First-principles data

When ordered K0.5Na0.5TlBr4 (I-4) is calculated with r2SCAN+rVV10, the effective hole mass parallel to the ab plane is 2.6 mₑ. When the AgIBr2 (100) surface (C2/m) (3.7 Å film) is calculated with LDA (remark: doubtful: it includes the strain energy of another functional's geometry), the γ_surf is 0.2 J/m^2. When TiTeSe (P3m1) is calculated with r2SCAN+rVV10, the shear modulus of elasticity is 21.6 GPa, the modulus of elasticity in tension is 53.2 GPa, the Poisson ratio is 0.23, the D_calc is 5.68 g/cm³, the bulk modulus B is 29.3 GPa and the universal anisotropy factor A_U is 1.9. As measured, TiTeSe (CdI2 type, P-3m1) has a density of 5.79 g/cm³ (X-ray diffraction). We ran r2SCAN on the (10-2) surface of Na2CS3 (C2/c) and found that its γ_surf is 0.1 J/m^2.